DFT results

| compound | symmetry | method | result |
|---|---|---|---|
| strontium gallium germanide (Sr4GaGe3) | Pmm2, no. 25 | r2SCAN | mean Bader charge (Sr) 1.31 e; mean Bader charge (Ga) -1.11 e; mean Bader charge (Ge) -1.38 e |
| Zn5Se2Te3 | I-4m2, no. 119 | Stillinger-Weber (force field) | lowest optical phonon at the zone centre (negative if imaginary) 52.24 cm⁻¹ |